Mg4SiS6 [Cc] was studied in the study of doping limits (r2SCAN, against HSE06's band edges), where its n-type doping limit (E_CBM − EF) equals 0.802 eV.